DFT results

HgSnS [P2_1/m, No. 11] by HSE06 with spin–orbit coupling -> Seebeck coefficient S of the undoped material at room temperature along the principal axis of lowest conductivity -32 μV K⁻¹, Seebeck coefficient S of the undoped material at 600 K along the principal axis of lowest conductivity -57 μV K⁻¹, Seebeck coefficient S of the undoped material at 900 K along the principal axis of lowest conductivity -74 μV K⁻¹
Cu3PS4 [Pmn2_1, No. 31] by r2SCAN -> vibrational contribution to the free energy at 50 K 42 meV atom⁻¹, vibrational contribution to the free energy at 100 K 39 meV atom⁻¹, vibrational contribution to the free energy at 200 K 24 meV atom⁻¹, vibrational contribution to the free energy at 298 K -1 meV atom⁻¹, vibrational contribution to the free energy at 600 K -118 meV atom⁻¹, vibrational contribution to the free energy at 1000 K -332 meV atom⁻¹